First-principles data

Mn2FePtNi6Pd2 (P1, triclinic) by HSE06 hybrid DFT (remark: another spin order may be lower) => net magnetic moment 17.18 μB/formula unit